- CsBiSiO4 [P21/m]: r²SCAN volume of the unit cell (Z = 2) 266.4 Å³, volume per atom 19.03 Å³
- rhombohedral MoTe2 [R3m]: HSE06+D3 volume of the unit cell (hexagonal axes) 207.5 Å³, number of formula units Z 3
- monoclinic AgAl2O4 [P21/m]: r²SCAN volume of the unit cell 301.3 Å³, number of atoms in the cell 28
- trigonal Na3Li3P2 [P3m1]: PET-MAD-S 1.6 (machine-learned potential) volume of the unit cell (8 atoms) 152.9 Å³
- CdI2-type PdTe2: optB86b-vdW volume of the unit cell 73.95 Å³, number of formula units Z 1, volume per atom 24.65 Å³
- cubic Mg2FeH6 [Fm-3m]: LDA volume of the unit cell 247.9 Å³, number of formula units Z 4, volume per atom 6.885 Å³
- hexagonal CsLuS2 [P63/mmc]: r²SCAN volume of the unit cell (8 atoms) 222.0 Å³
- tetragonal ZnHg4Se2Te3 [I-4m2]: Stillinger-Weber (force field) volume of the unit cell 606.4 Å³, number of atoms in the cell 20
- zinc blende CoN: r²SCAN volume of the unit cell 76.88 Å³, number of formula units Z 4
- orthorhombic RuTe2: HSE06 volume of the unit cell 135.2 Å³, number of formula units Z 2
- Cu2PdSiSe4 [I-42m]: r²SCAN volume of the unit cell 337.1 Å³, number of atoms in the cell 16
- tetragonal Pb2GaVO6 [P4/mmm]: PET-MAD-S 1.6 (machine-learned potential) volume of the unit cell 117.1 Å³, number of atoms in the cell 10